Simulation summary

CsInSnBr6 (P312, #149) / r2SCAN+rVV10 / shortest In–Br bond length: 2.69 Å / shortest Sn–Br bond length: 2.97 Å / shortest Cs–Br bond length: 3.56 Å